Calculated properties

| crystal | space group | functional | result |
|---|---|---|---|
| Y₃MgCo₂ | P4/mmm, no. 123 | r²SCAN + SOC | magnetic anisotropy constant K -0.13 MJ/m³; E_MAE -0.053 meV per magnetic atom; spin magnetization 0.12 T |
| LaTi₂Fe₉ | R3̄m, no. 166 | r²SCAN + SOC | magnetic anisotropy constant K 0.60 MJ/m³; E_MAE 0.058 meV per magnetic atom; anisotropy field 1.2 T; hardness parameter κ 0.71; upper bound on (BH)_max 298 kJ/m³; spin magnetization 1.22 T |